Simulation summary

1. cubic Sr3Sb4O12 [Im-3m, no. 229]: G0W0 from r²SCAN reduction in band dispersion at E_F by G₀W₀ corrections to r²SCAN -6 %, occupied quasiparticle bandwidth from one-shot GW on r2SCAN 14.39 eV, G0W0 quasiparticle weight at the Fermi level (r2SCAN starting point) 0.697
2. Ta2Te3 [C2/m]: G0W0 from r²SCAN reduction in band dispersion at E_F by G₀W₀ corrections to r²SCAN -2 %, occupied quasiparticle bandwidth from one-shot GW on r2SCAN 6.59 eV, G0W0 quasiparticle weight at the Fermi level (r2SCAN starting point) 0.686